Calculated properties

orthorhombic CrK3O4 (space group Fmm2) | r2SCAN+U and HSE06 | highest polar longitudinal frequency 866 cm-1